Computed values

1. tetragonal CLaNbSi2V (space group P4/mmm), 1 + 1 superlattice: WC average DOS within approximately ±0.4 eV of the Fermi level 0.619 states/eV per atom
2. orthorhombic ordered Ga0.5Al0.5N (space group Pmmn), +1.5% shear strain between [010] and [001]: DFT (r2SCAN) lowest Γ-point phonon frequency excluding acoustic modes (imaginary reported as negative) 168.2 cm⁻¹, isotropic average of the lattice thermal conductivity tensor at 300 K 18.55 W m-1 K-1, directionally averaged lattice thermal conductivity at 300 K without isotope scattering 18.67 W m-1 K-1
3. triclinic C5H8ClN5O6 (space group P-1): r2SCAN+rVV10 effective mass of electrons at an angle of 11° to the normal of the ab plane 1.9 m₀, effective electron mass along a direction 9° from [010] 4.9 m₀, effective mass of electrons normal to the (100) plane 17 m₀
4. trigonal Sc3TiSn2N2 (scandium titanium tin nitride) (space group P3m1): DFT (r2SCAN) shear modulus μ 84.5 GPa, Young's modulus E 207 GPa, ν 0.23, theoretical density 5.74 g/cc, bulk modulus 126 GPa, A_U 0.02